Calculated properties

We ran r²SCAN on Au9Ni2Li (P-3m1, trigonal) and found that its frequency of the lowest Γ-point optical mode (negative values denote imaginary frequencies) is 35.67 cm-1.